Computed values

defect chalcopyrite cadmium gallium telluride, (110)-oriented surface, outermost layer a half layer of CdGa, subsurface Te, from the bulk band edges by r2SCAN+rVV10 -> CBM depth below vacuum 3.9 eV